First-principles data

Task: estimate the DFT (r2SCAN) result for ordered Hf$_{1.5}$Zr$_{0.5}$Zn (P4/mmm).
Answer: zirconium electric field gradient (V$_{zz}$) -1.32 ×10²¹ V/m², asymmetry parameter of the electric field gradient at Zr 0.00, modulus of the zirconium nuclear quadrupole coupling e²Qq/h 5.61 MHz, highest-frequency Zr NQR line 1.68 MHz, zinc electric field gradient (V$_{zz}$) -0.96 ×10²¹ V/m² and asymmetry parameter of the electric field gradient at Zn 0.00

Task: estimate the DFT (r2SCAN) result for LaAu$_{5}$ (P6/mmm).
Answer: 5d-projected local density of states at the Fermi level per eV per lanthanum atom 0.84, 4f-projected local density of states at the Fermi level per eV per lanthanum atom 0.10 and 5d-projected local density of states at the Fermi level per eV per gold atom 0.11

Task: estimate the DFT (PBEsol) result for Be$_{2}$Zn$_{2}$S$_{3}$Te (Amm2) (at 4 GPa) (remark: without LO-TO splitting).
Answer: ω$_{max}$(Γ) 585 1/cm

Q: What does r²SCAN+rVV10 give for La$_{6}$GeAs$_{3}$S$_{2}$ (C2/m)?
A: The unscreened Drude plasma frequency ħω_p is 2.65 eV, the minimum unscreened ħω_p over polarizations is 2.52 eV, the position of the lowest plasmon resonance is 11.03 eV, the solar energy absorption of an opaque layer is 68 %, the daylight transmission at 10 nm thickness is 52 % and the spectral extent of optical hyperbolicity is 0.00 eV.

Q: What does DFT (r2SCAN) give for the (110) surface of Sn5O2(PO4)2 (P-1) (ending in O over Sn)?
A: The change in distance of the outermost O atoms from the slab midplane on relaxation is -0.91 Å.

Q: What does r²SCAN+U give for V$_{2}$O$_{3}$ (Pbca)?
A: The net magnetic moment μ is 0.00 μB/atom.

Task: estimate the MACE-MPA-0 (machine-learned potential) result for the (100) surface of La3Cu2Zn7 (C2/m) (8.8 Å film).
Answer: γ$_{surf}$ 0.90 J/m²

Task: estimate the PBEsol+U result for ScTiIrO$_{6}$ (P$\bar{3}$1c).
Answer: ion-clamped dielectric constant 13.3, phonon contribution to the static permittivity 25.7, refractive index n 3.64, birefringence δ 0.936, optical reflectivity at photon energies below E$_{g}$ 0.324 and electronic part of the polarisability (α$_{el}$) 19.1 Å³ per formula unit

Q: What does r²SCAN+rVV10 give for CoBTe$_{3}$ (P$\bar{3}$)?
A: The formation enthalpy is 0.08 eV atom⁻¹.

Q: What does DFT (r2SCAN) give for Sr$_{2}$Ti$_{7}$O$_{16}$ (R$\bar{3}$)?
A: The static k value is 98.1.

Q: What does DFT (r2SCAN) give for NpRh2Ge2 (I4/mmm)?
A: The mean interband ε″ (800–2500 nm) is 30.

Q: What does hybrid DFT (HSE06) give for BaYFe$_{4}$O$_{7}$ (C2)?
A: The ion-clamped dielectric constant is 5.12, the refractive index n is 2.26, the birefringence δ is 0.527, the optical reflectivity at photon energies below E$_{g}$ is 0.150 and the electronic part of the polarisability (α$_{el}$) is 24.7 Å³ per formula unit.